1. cubic GeTe (space group #225): r2SCAN+rVV10 unit cell volume 210.1 Å³, number of atoms in the cell 8
2. RbSc2F7 (space group #65): r2SCAN unit cell volume 286.0 Å³, number of atoms in the cell 20, volume per atom 14.30 Å³
3. BaCO3 (space group #155): MS-PBEl unit cell volume (hexagonal axes) 263.8 Å³, number of formula units Z 3
4. K3AuSeS (space group #161): PET-OMAD-S (machine-learned potential) unit cell volume (hexagonal axes, Z = 6) 1168 Å³
5. PbSiGe2 (space group #25): PBEsol unit cell volume (8 atoms) 208.4 Å³
6. NaOsO3 (space group Pnma): BEEF-vdW unit cell volume 224.2 Å³, number of formula units Z 4, volume per atom 11.21 Å³
7. SiGe3O8 (space group Pmmm): rigid-ion Morse (force field) unit cell volume 109.7 Å³, number of atoms in the cell 12
8. nitratine (NaNO3): PBE unit cell volume (hexagonal axes, 30 atoms) 393.7 Å³, volume per atom 13.12 Å³
9. Ru: LAK unit cell volume (2 atoms) 28.11 Å³
10. Ca2H3Br (space group P-3m1): r2SCAN unit cell volume 90.00 Å³, number of atoms in the cell 6
11. L12 ZrAl3 (space group #221): WC unit cell volume (4 atoms) 67.76 Å³
12. Ba3In2O5Cl2 (space group #139): r2SCAN unit cell volume 454.7 Å³, number of atoms in the cell 24
13. KNa2Sc3Se6 (space group #8): AM05 unit cell volume (Z = 2) 579.5 Å³
14. HfNb5C6 (space group #12): r2SCAN unit cell volume 274.3 Å³, number of atoms in the cell 24, volume per atom 11.43 Å³
15. ordered WS1.5Se0.5 (space group #156): vdW-DF-C09 unit cell volume (6 atoms) 108.5 Å³
16. LiMnPuO6 (space group #163): r2SCAN unit cell volume (18 atoms) 208.1 Å³
17. Fe18Al20Si (space group #10): r2SCAN unit cell volume 512.1 Å³, number of atoms in the cell 39, volume per atom 13.13 Å³
18. Sr7Pd5 (space group #12): r2SCAN unit cell volume (24 atoms) 772.1 Å³
19. CaPS3 (space group #148): PET-MAD-S 1.6+D3(BJ) (machine-learned potential) unit cell volume (hexagonal axes, 30 atoms) 697.7 Å³, volume per atom 23.26 Å³
20. K4GaBr5 (space group #79): HSE06 unit cell volume 724.5 Å³, number of formula units Z 2
21. Y2CuAl3 (space group #156): LDA unit cell volume (6 atoms) 116.8 Å³
22. In3GaPAs3 (space group #156): MACE-MPA-0+D3(BJ) (machine-learned potential) unit cell volume 212.7 Å³, number of atoms in the cell 8
23. YCd (space group #221): LDA unit cell volume 48.16 Å³, number of formula units Z 1, volume per atom 24.08 Å³
24. La3CuAl (space group #12): r2SCAN unit cell volume 563.2 Å³, number of formula units Z 4
25. Ba3SiO5 (space group #215): rigid-ion Morse (force field) unit cell volume (9 atoms) 170.6 Å³, volume per atom 18.95 Å³
26. Li2TiO3 (space group #65): HSE06 unit cell volume 109.5 Å³, number of atoms in the cell 12
27. BiCl3 (space group #163): r2SCAN+D4 unit cell volume 464.5 Å³, number of atoms in the cell 16, volume per atom 29.03 Å³
28. BaSrHfZrO6 (space group #47): PET-OMat-S (machine-learned potential) unit cell volume (10 atoms) 146.8 Å³, volume per atom 14.68 Å³
29. AgCu3 (space group #65): PET-OMat-S (machine-learned potential) unit cell volume 107.2 Å³, number of atoms in the cell 8
30. BeZn8As6 (space group #35): r2SCAN unit cell volume (60 atoms) 1122 Å³
31. Mo2Re2O13 (space group Cmc21): r2SCAN+U+rVV10 unit cell volume 882.6 Å³, number of formula units Z 4, volume per atom 12.98 Å³
32. Ba2NbO3N (space group #62): r2SCAN unit cell volume 524.2 Å³, number of formula units Z 4